Calculated properties

At the r2SCAN level, orthorhombic PtNi5Co6 (space group #71) (remark: metallic, and in good metals electrons carry most of the heat) shows a bulk over shear modulus of 2.65, a longitudinal sound speed of 5.66 km/s, a transverse sound speed of 2.84 km/s, a mean sound speed of 3.18 km/s, a Debye temperature of 424 K and a minimum lattice thermal conductivity of 1.3 W/(m K). According to r2SCAN with HSE06's shift, glassy Ge48Sb7Se30Te15 (remark: a learned potential made the glass) has a refractive index at 1550 nm of 4.511.